DFT results

Task: estimate the r²SCAN + SOC result for conduction electrons in beta-hafnium nitride bromide (space group No. 166).
Answer: Seebeck coefficient S at T = 900 K and doping concentration 1e+18 cm⁻³ -687 uV/K, Seebeck coefficient S at T = 900 K and doping concentration 1e+19 cm⁻³ -489 uV/K, Seebeck coefficient S at T = 900 K and doping concentration 1e+20 cm⁻³ -290 uV/K and Seebeck coefficient S at T = 900 K and doping concentration 1e+21 cm⁻³ -98 uV/K

Q: What does HSE06 + SOC give for positive charge carriers (holes) in Ba2SrIn2As4 (space group No. 12)?
A: The Seebeck coefficient S at T = 900 K and doping concentration 1e+18 cm⁻³ is 51 uV/K, the Seebeck coefficient S at T = 900 K and doping concentration 1e+19 cm⁻³ is 422 uV/K, the Seebeck coefficient S at T = 900 K and doping concentration 1e+20 cm⁻³ is 256 uV/K and the Seebeck coefficient S at T = 900 K and doping concentration 1e+21 cm⁻³ is 96 uV/K.

Q: What does HSE06 + SOC give for positive charge carriers (holes) in MgHg2Se2S (space group No. 36)?
A: The Seebeck coefficient S at T = 900 K and doping concentration 1e+18 cm⁻³ is 687 uV/K, the Seebeck coefficient S at T = 900 K and doping concentration 1e+19 cm⁻³ is 492 uV/K, the Seebeck coefficient S at T = 900 K and doping concentration 1e+20 cm⁻³ is 300 uV/K and the Seebeck coefficient S at T = 900 K and doping concentration 1e+21 cm⁻³ is 138 uV/K.

Q: What does HSE06 + SOC give for conduction electrons in Cu4TiTe4 (space group No. 121)?
A: The Seebeck coefficient S at T = 900 K and doping concentration 1e+18 cm⁻³ is -730 uV/K, the Seebeck coefficient S at T = 900 K and doping concentration 1e+19 cm⁻³ is -534 uV/K, the Seebeck coefficient S at T = 900 K and doping concentration 1e+20 cm⁻³ is -338 uV/K and the Seebeck coefficient S at T = 900 K and doping concentration 1e+21 cm⁻³ is -162 uV/K.

Q: What does HSE06 + SOC give for conduction electrons in SrZr(BO3)2 (space group No. 148)?
A: The Seebeck coefficient S at T = 900 K and doping concentration 1e+18 cm⁻³ is -810 uV/K, the Seebeck coefficient S at T = 900 K and doping concentration 1e+19 cm⁻³ is -612 uV/K, the Seebeck coefficient S at T = 900 K and doping concentration 1e+20 cm⁻³ is -413 uV/K and the Seebeck coefficient S at T = 900 K and doping concentration 1e+21 cm⁻³ is -216 uV/K.

Task: estimate the r²SCAN + SOC result for conduction electrons in Li7Ge2 (space group No. 65) (remark: The undoped crystal's own electrons and holes change the coefficient by 10 μV/K or more up to 10²¹ per cm³ at 300 K, up to 10²¹ at 600 K and up to 10²¹ at 900 K, and the second set's often at heavier doping and lower temperature too. Those values hang on the overlap, and on giving electrons and holes the same relaxation time. r2SCAN can close a real gap. HSE06 gives these bands no gap).
Answer: Seebeck coefficient S at T = 900 K and doping concentration 1e+18 cm⁻³ -11 uV/K, Seebeck coefficient S at T = 900 K and doping concentration 1e+19 cm⁻³ -11 uV/K, Seebeck coefficient S at T = 900 K and doping concentration 1e+20 cm⁻³ -10 uV/K and Seebeck coefficient S at T = 900 K and doping concentration 1e+21 cm⁻³ -6 uV/K

Q: What does HSE06 + SOC give for positive charge carriers (holes) in Cu2ZnSiTe2Se2 (space group No. 42)?
A: The Seebeck coefficient S at T = 900 K and doping concentration 1e+18 cm⁻³ is 564 uV/K, the Seebeck coefficient S at T = 900 K and doping concentration 1e+19 cm⁻³ is 449 uV/K, the Seebeck coefficient S at T = 900 K and doping concentration 1e+20 cm⁻³ is 268 uV/K and the Seebeck coefficient S at T = 900 K and doping concentration 1e+21 cm⁻³ is 125 uV/K.

Q: What does HSE06 + SOC give for electrons in Mg5CdO6 (space group C2/m)?
A: The Seebeck coefficient S at T = 900 K and doping concentration 1e+18 cm⁻³ is -496 uV/K, the Seebeck coefficient S at T = 900 K and doping concentration 1e+19 cm⁻³ is -301 uV/K and the Seebeck coefficient S at T = 900 K and doping concentration 1e+20 cm⁻³ is -127 uV/K.

Task: estimate the HSE06 + SOC result for electrons in ZnBeSe2 (space group P-4m2).
Answer: Seebeck coefficient S at T = 900 K and doping concentration 1e+18 cm⁻³ -630 uV/K, Seebeck coefficient S at T = 900 K and doping concentration 1e+19 cm⁻³ -434 uV/K, Seebeck coefficient S at T = 900 K and doping concentration 1e+20 cm⁻³ -247 uV/K and Seebeck coefficient S at T = 900 K and doping concentration 1e+21 cm⁻³ -108 uV/K

Task: estimate the r²SCAN + SOC result for positive charge carriers (holes) in SrTe3O8 (space group No. 84).
Answer: Seebeck coefficient S at T = 900 K and doping concentration 1e+18 cm⁻³ 752 uV/K, Seebeck coefficient S at T = 900 K and doping concentration 1e+19 cm⁻³ 553 uV/K, Seebeck coefficient S at T = 900 K and doping concentration 1e+20 cm⁻³ 355 uV/K and Seebeck coefficient S at T = 900 K and doping concentration 1e+21 cm⁻³ 162 uV/K

Q: What does r²SCAN + SOC give for holes in SrSiP2 (space group I-42d)?
A: The Seebeck coefficient S at T = 900 K and doping concentration 1e+18 cm⁻³ is 550 uV/K, the Seebeck coefficient S at T = 900 K and doping concentration 1e+19 cm⁻³ is 354 uV/K, the Seebeck coefficient S at T = 900 K and doping concentration 1e+20 cm⁻³ is 174 uV/K and the Seebeck coefficient S at T = 900 K and doping concentration 1e+21 cm⁻³ is 78 uV/K.

Task: estimate the r²SCAN + SOC result for electrons in Y2Zr8O19 (space group P-4m2).
Answer: Seebeck coefficient S at T = 900 K and doping concentration 1e+18 cm⁻³ -548 uV/K, Seebeck coefficient S at T = 900 K and doping concentration 1e+19 cm⁻³ -350 uV/K and Seebeck coefficient S at T = 900 K and doping concentration 1e+20 cm⁻³ -162 uV/K

Task: estimate the HSE06 + SOC result for positive charge carriers (holes) in NaCl-type cesium hydride.
Answer: Seebeck coefficient S at T = 900 K and doping concentration 1e+18 cm⁻³ 721 uV/K, Seebeck coefficient S at T = 900 K and doping concentration 1e+19 cm⁻³ 523 uV/K, Seebeck coefficient S at T = 900 K and doping concentration 1e+20 cm⁻³ 327 uV/K and Seebeck coefficient S at T = 900 K and doping concentration 1e+21 cm⁻³ 151 uV/K

Q: What does r²SCAN + SOC give for positive charge carriers (holes) in m-lithium zirconate?
A: The Seebeck coefficient S at T = 900 K and doping concentration 1e+18 cm⁻³ is 882 uV/K, the Seebeck coefficient S at T = 900 K and doping concentration 1e+19 cm⁻³ is 684 uV/K, the Seebeck coefficient S at T = 900 K and doping concentration 1e+20 cm⁻³ is 486 uV/K and the Seebeck coefficient S at T = 900 K and doping concentration 1e+21 cm⁻³ is 292 uV/K.

Q: What does r²SCAN + SOC give for positive charge carriers (holes) in MgAuO2 (space group No. 65) (remark: The undoped crystal's own electrons and holes change the coefficient by 10 μV/K or more up to 10²⁰ per cm³ at 300 K, up to 10²⁰ at 600 K and up to 10²¹ at 900 K, and the second set's often at heavier doping and lower temperature too. Those values, of which some even have their sign reversed, hang on the overlap, and on giving electrons and holes the same relaxation time. r2SCAN can close a real gap. HSE06 gives these bands a gap of 0.37 eV)?
A: The Seebeck coefficient S at T = 900 K and doping concentration 1e+18 cm⁻³ is 27 uV/K, the Seebeck coefficient S at T = 900 K and doping concentration 1e+19 cm⁻³ is 28 uV/K, the Seebeck coefficient S at T = 900 K and doping concentration 1e+20 cm⁻³ is 33 uV/K and the Seebeck coefficient S at T = 900 K and doping concentration 1e+21 cm⁻³ is 65 uV/K.

Task: estimate the HSE06 + SOC result for holes in Ir3Ge7 (space group Im-3m).
Answer: Seebeck coefficient S at T = 900 K and doping concentration 1e+18 cm⁻³ 43 uV/K, Seebeck coefficient S at T = 900 K and doping concentration 1e+19 cm⁻³ 44 uV/K, Seebeck coefficient S at T = 900 K and doping concentration 1e+20 cm⁻³ 52 uV/K and Seebeck coefficient S at T = 900 K and doping concentration 1e+21 cm⁻³ 60 uV/K

Task: estimate the r²SCAN + SOC result for positive charge carriers (holes) in Ti3Sn2O10 (space group No. 35).
Answer: Seebeck coefficient S at T = 900 K and doping concentration 1e+18 cm⁻³ 708 uV/K, Seebeck coefficient S at T = 900 K and doping concentration 1e+19 cm⁻³ 510 uV/K, Seebeck coefficient S at T = 900 K and doping concentration 1e+20 cm⁻³ 314 uV/K and Seebeck coefficient S at T = 900 K and doping concentration 1e+21 cm⁻³ 135 uV/K

Q: What does HSE06 + SOC give for conduction electrons in 1T-tin diselenide (space group No. 164)?
A: The Seebeck coefficient S at T = 900 K and doping concentration 1e+18 cm⁻³ is -644 uV/K, the Seebeck coefficient S at T = 900 K and doping concentration 1e+19 cm⁻³ is -465 uV/K, the Seebeck coefficient S at T = 900 K and doping concentration 1e+20 cm⁻³ is -270 uV/K and the Seebeck coefficient S at T = 900 K and doping concentration 1e+21 cm⁻³ is -98 uV/K.

Q: What does HSE06 + SOC give for positive charge carriers (holes) in Ca4P6N12S (space group No. 217)?
A: The Seebeck coefficient S at T = 900 K and doping concentration 1e+18 cm⁻³ is 829 uV/K, the Seebeck coefficient S at T = 900 K and doping concentration 1e+19 cm⁻³ is 631 uV/K, the Seebeck coefficient S at T = 900 K and doping concentration 1e+20 cm⁻³ is 433 uV/K and the Seebeck coefficient S at T = 900 K and doping concentration 1e+21 cm⁻³ is 235 uV/K.

Q: What does HSE06 + SOC give for electrons in Rb2HgSnTe4 (space group I-42m)?
A: The Seebeck coefficient S at T = 900 K and doping concentration 1e+18 cm⁻³ is -485 uV/K, the Seebeck coefficient S at T = 900 K and doping concentration 1e+19 cm⁻³ is -298 uV/K and the Seebeck coefficient S at T = 900 K and doping concentration 1e+20 cm⁻³ is -142 uV/K.

Task: estimate the HSE06 + SOC result for positive charge carriers (holes) in niobium pentoxide (space group No. 5).
Answer: Seebeck coefficient S at T = 900 K and doping concentration 1e+18 cm⁻³ 724 uV/K, Seebeck coefficient S at T = 900 K and doping concentration 1e+19 cm⁻³ 526 uV/K, Seebeck coefficient S at T = 900 K and doping concentration 1e+20 cm⁻³ 332 uV/K and Seebeck coefficient S at T = 900 K and doping concentration 1e+21 cm⁻³ 164 uV/K

Task: estimate the HSE06 + SOC result for electrons in Au2HfTe3 (space group C2/m).
Answer: Seebeck coefficient S at T = 900 K and doping concentration 1e+18 cm⁻³ -164 uV/K, Seebeck coefficient S at T = 900 K and doping concentration 1e+19 cm⁻³ -447 uV/K, Seebeck coefficient S at T = 900 K and doping concentration 1e+20 cm⁻³ -307 uV/K and Seebeck coefficient S at T = 900 K and doping concentration 1e+21 cm⁻³ -115 uV/K

Q: What does r²SCAN + SOC give for conduction electrons in Tm2NiAs2 (space group No. 194) (remark: The undoped crystal's own electrons and holes change the coefficient by 10 μV/K or more up to 10²¹ per cm³ at 300 K, up to 10²¹ at 600 K and up to 10²¹ at 900 K, and the second set's often at heavier doping and lower temperature too. Those values hang on the overlap, and on giving electrons and holes the same relaxation time. r2SCAN can close a real gap. In the DFT code and without spin-orbit coupling, HSE06 gives these bands no gap)?
A: The Seebeck coefficient S at T = 900 K and doping concentration 1e+18 cm⁻³ is -25 uV/K, the Seebeck coefficient S at T = 900 K and doping concentration 1e+19 cm⁻³ is -26 uV/K, the Seebeck coefficient S at T = 900 K and doping concentration 1e+20 cm⁻³ is -27 uV/K and the Seebeck coefficient S at T = 900 K and doping concentration 1e+21 cm⁻³ is -36 uV/K.

Task: estimate the HSE06 + SOC result for positive charge carriers (holes) in silver monofluorophosphate (space group No. 15) (remark: The holes are so heavy that they may hop rather than move in bands, which the calculation assumes).
Answer: Seebeck coefficient S at T = 900 K and doping concentration 1e+18 cm⁻³ 804 uV/K, Seebeck coefficient S at T = 900 K and doping concentration 1e+19 cm⁻³ 606 uV/K, Seebeck coefficient S at T = 900 K and doping concentration 1e+20 cm⁻³ 407 uV/K and Seebeck coefficient S at T = 900 K and doping concentration 1e+21 cm⁻³ 204 uV/K